DFT results

YSbTe$_{4}$ (P4/nmm, tetragonal) by r²SCAN+rVV10 -> share of sunlight that a flat surface absorbs 33 %, plasmonic quality −ε1/ε2 at 633 nm 1.19, reflectance at 633 nm 68 %